HSE06 run on calcium molybdenum oxide CaMo₂O₅ (P2₁/m, no. 11) finished: volume of the conventional unit cell = 207.1 Å³, number of atoms in the cell = 16
r2SCAN run on CsHoSiS₄ (P2₁2₁2₁, no. 19) finished: volume of the conventional unit cell = 755.7 Å³, number of atoms in the cell = 28
r2SCAN run on tantalum niobium cobalt boride TaNbCo₂B₄ (Pmc2₁, no. 26) finished: volume of the conventional unit cell = 151.0 Å³, number of formula units Z = 2, volume per atom = 9.440 Å³
PBEsol run on Cu2ZnGeSe4 (C2) finished: volume of the conventional unit cell (16 atoms) = 343.4 Å³